Calculated properties

1. Ti₂VGa [P4/mmm]: r²SCAN (remark: metallic, and in good metals electrons carry most of the heat) B/G 2.92, longitudinal sound velocity 5.73 km/s, v_t 2.78 km/s, mean sound velocity v_m 3.12 km/s, Debye temperature T_D 372 K, κ_ph,min 1.0 W m⁻¹ K⁻¹
2. Ca₉Y₃Co₄O₂₄ [P1]: r²SCAN+U B/G 1.91, longitudinal sound velocity 6.83 km/s, v_t 3.79 km/s, mean sound velocity v_m 4.22 km/s, Debye temperature T_D 542 K, κ_ph,min 1.5 W m⁻¹ K⁻¹
3. YMg₂Au₂Zn₂ [R3̄m]: r²SCAN (remark: metallic, and in good metals electrons carry most of the heat) B/G 2.66, longitudinal sound velocity 3.84 km/s, v_t 1.92 km/s, mean sound velocity v_m 2.15 km/s, Debye temperature T_D 238 K, κ_ph,min 0.59 W m⁻¹ K⁻¹
4. Sc₃Zr₂Zn [P4/mmm]: r²SCAN (remark: metallic, and in good metals electrons carry most of the heat) B/G 1.78, longitudinal sound velocity 5.11 km/s, v_t 2.90 km/s, mean sound velocity v_m 3.22 km/s, Debye temperature T_D 342 K, κ_ph,min 0.77 W m⁻¹ K⁻¹
5. DyIrGe2 [Immm]: r²SCAN (remark: metallic, and in good metals electrons carry most of the heat) B/G 2.23, longitudinal sound velocity 4.44 km/s, v_t 2.35 km/s, mean sound velocity v_m 2.63 km/s, Debye temperature T_D 294 K, κ_ph,min 0.72 W m⁻¹ K⁻¹
6. SrAu4In2Al [R-3m]: r²SCAN (remark: metallic, and in good metals electrons carry most of the heat) B/G 4.98, longitudinal sound velocity 2.75 km/s, v_t 1.09 km/s, mean sound velocity v_m 1.24 km/s, Debye temperature T_D 132 K, κ_ph,min 0.35 W m⁻¹ K⁻¹
7. jeppeite (K₂Ti₆O₁₃): r²SCAN B/G 2.14, longitudinal sound velocity 7.62 km/s, v_t 4.09 km/s, mean sound velocity v_m 4.57 km/s, Debye temperature T_D 583 K, κ_ph,min 1.6 W m⁻¹ K⁻¹
8. Cu₃Ir₃S₈ [R3̄m]: r²SCAN (remark: metallic, and in good metals electrons carry most of the heat) B/G 3.01, longitudinal sound velocity 4.80 km/s, v_t 2.30 km/s, mean sound velocity v_m 2.59 km/s, Debye temperature T_D 300 K, κ_ph,min 0.79 W m⁻¹ K⁻¹
9. MgPd₂Ag [P4/mmm]: r²SCAN (remark: metallic, and in good metals electrons carry most of the heat) B/G 2.93, longitudinal sound velocity 4.48 km/s, v_t 2.17 km/s, mean sound velocity v_m 2.44 km/s, Debye temperature T_D 289 K, κ_ph,min 0.78 W m⁻¹ K⁻¹
10. V₅O₁₂ [P2₁/c]: r²SCAN+U B/G 1.40, longitudinal sound velocity 5.63 km/s, v_t 3.40 km/s, mean sound velocity v_m 3.76 km/s, Debye temperature T_D 457 K, κ_ph,min 1.2 W m⁻¹ K⁻¹
11. elpasolite Rb₂NaAlF₆: r²SCAN B/G 1.68, longitudinal sound velocity 4.80 km/s, v_t 2.76 km/s, mean sound velocity v_m 3.07 km/s, Debye temperature T_D 378 K, κ_ph,min 0.98 W m⁻¹ K⁻¹
12. Sr2ZnSi2O7 [P-421m]: r²SCAN B/G 2.07, longitudinal sound velocity 6.26 km/s, v_t 3.39 km/s, mean sound velocity v_m 3.79 km/s, Debye temperature T_D 470 K, κ_ph,min 1.3 W m⁻¹ K⁻¹
13. Rb2WBr2Cl4 [I4/mmm]: r²SCAN+U+rVV10 B/G 1.83, longitudinal sound velocity 2.70 km/s, v_t 1.52 km/s, mean sound velocity v_m 1.69 km/s, Debye temperature T_D 164 K, κ_ph,min 0.34 W m⁻¹ K⁻¹
14. Y₃Ni₇P₄ [C2/m]: r²SCAN (remark: metallic, and in good metals electrons carry most of the heat) B/G 1.79, longitudinal sound velocity 6.19 km/s, v_t 3.51 km/s, mean sound velocity v_m 3.90 km/s, Debye temperature T_D 482 K, κ_ph,min 1.3 W m⁻¹ K⁻¹
15. V₆AuGa [Pm3̄]: r²SCAN (remark: metallic, and in good metals electrons carry most of the heat) B/G 1.86, longitudinal sound velocity 5.51 km/s, v_t 3.08 km/s, mean sound velocity v_m 3.43 km/s, Debye temperature T_D 422 K, κ_ph,min 1.1 W m⁻¹ K⁻¹
16. Tm₂Ni₂Al [Immm]: r²SCAN (remark: metallic, and in good metals electrons carry most of the heat) B/G 2.44, longitudinal sound velocity 4.22 km/s, v_t 2.17 km/s, mean sound velocity v_m 2.43 km/s, Debye temperature T_D 277 K, κ_ph,min 0.70 W m⁻¹ K⁻¹
17. SrCaPtZn [Amm2]: r²SCAN (remark: metallic, and in good metals electrons carry most of the heat) B/G 2.16, longitudinal sound velocity 3.38 km/s, v_t 1.81 km/s, mean sound velocity v_m 2.02 km/s, Debye temperature T_D 201 K, κ_ph,min 0.44 W m⁻¹ K⁻¹
18. KNaZnO₂ [C2/c]: r²SCAN B/G 3.66, longitudinal sound velocity 4.88 km/s, v_t 2.18 km/s, mean sound velocity v_m 2.46 km/s, Debye temperature T_D 298 K, κ_ph,min 0.85 W m⁻¹ K⁻¹
19. La₄AsPSe₂ [P2/m]: r²SCAN+rVV10 (remark: metallic, and in good metals electrons carry most of the heat) B/G 1.77, longitudinal sound velocity 4.68 km/s, v_t 2.66 km/s, mean sound velocity v_m 2.95 km/s, Debye temperature T_D 288 K, κ_ph,min 0.60 W m⁻¹ K⁻¹
20. MgTi₅Ga₃ [P6₃/mcm]: r²SCAN (remark: metallic, and in good metals electrons carry most of the heat) B/G 1.55, longitudinal sound velocity 6.30 km/s, v_t 3.71 km/s, mean sound velocity v_m 4.11 km/s, Debye temperature T_D 484 K, κ_ph,min 1.2 W m⁻¹ K⁻¹
21. La₂ZnAl [Pmm2]: r²SCAN (remark: metallic, and in good metals electrons carry most of the heat) B/G 1.93, longitudinal sound velocity 3.50 km/s, v_t 1.94 km/s, mean sound velocity v_m 2.16 km/s, Debye temperature T_D 217 K, κ_ph,min 0.47 W m⁻¹ K⁻¹
22. honeycomb layered Na₃Co₂SbO₆: r²SCAN+U B/G 1.70, longitudinal sound velocity 6.31 km/s, v_t 3.62 km/s, mean sound velocity v_m 4.02 km/s, Debye temperature T_D 537 K, κ_ph,min 1.5 W m⁻¹ K⁻¹
23. Heusler UAu₂In: r²SCAN (remark: metallic, and in good metals electrons carry most of the heat) B/G 4.30, longitudinal sound velocity 3.07 km/s, v_t 1.29 km/s, mean sound velocity v_m 1.46 km/s, Debye temperature T_D 156 K, κ_ph,min 0.40 W m⁻¹ K⁻¹
24. LiV(PO4)F [P-1]: r²SCAN+U B/G 1.62, longitudinal sound velocity 7.01 km/s, v_t 4.08 km/s, mean sound velocity v_m 4.53 km/s, Debye temperature T_D 608 K, κ_ph,min 1.7 W m⁻¹ K⁻¹